DFT results

r2SCAN meta-GGA gives AgHfB (P-3m1) a D(EF) of 0.35 per eV per atom. When unstrained NiAs2 (β, rammelsbergite, marcasite type, Pnnm) is measured, the band gap is 0.05 eV (ceramic, thermal gap, approximate, from data at 400-500 K, resistivity vs temperature). M06 predicts that nickel diarsenide (C2/c) (on the lattice of PdAs2) (remark: doubtful) has a calculated bandgap of 1.6 eV. r2SCAN meta-GGA predicts that Au4LaAs (F-43m) has a dNN(Au–Au) of 2.80 angstrom, a nearest-neighbour Au–As distance of 3.29 angstrom and a nearest-neighbour La–Au distance of 3.29 angstrom. r2SCAN+U predicts that BaCrP2O7 (P-1) has an rms atomic displacement of barium per Cartesian direction at 0 K of 0.039 angstrom, an rms atomic displacement of chromium per Cartesian direction at 0 K of 0.045 angstrom, an rms atomic displacement of phosphorus per Cartesian direction at 0 K of 0.042 angstrom and an rms atomic displacement of oxygen per Cartesian direction at 0 K of 0.060 angstrom. r2SCAN+rVV10 predicts that YCa3Sb2 (Immm) has an elastic modulus c11 of 78.8 GPa, an elastic modulus c12 of 21.7 GPa, an elastic modulus c13 of 23.9 GPa, an elastic modulus c22 of 72.2 GPa, an elastic modulus c23 of 20.9 GPa and an elastic modulus c33 of 113 GPa. harmonic phonons (r2SCAN+U+rVV10, with PBEsol+U's Born charges) gives CuSiO3 (Pmma) a lowest ω_opt(Γ) (r2SCAN+U, < 0 if imaginary) of 46 cm⁻¹, a max. phonon frequency at q = 0 (r2SCAN+U, without NAC) of 1096 cm⁻¹, a r2SCAN+U frequency of the lowest cell-doubling zone-boundary phonon (imaginary modes listed as negative) of 35 cm⁻¹ and an upper limit of the r²SCAN+U phonon spectrum of 1096 cm⁻¹. r2SCAN meta-GGA predicts that Nb6Mo5Ge (Immm) has a number of 4p electrons per germanium atom in filled states of 2.9 and a normalized first moment of the occupied Ge 4p projected density of states about EF of -3.73 eV. r2SCAN+SOC gives Na2SiO2(OH)2·4H2O (P-1) a spin splitting ΔEVB of 0.00 meV, a linear-in-k valence-band spin-splitting parameter of 0.00 eV Å, a spin splitting of the conduction band of 0.00 meV and a conduction-band spin-splitting coefficient α of 0.00 eV Å.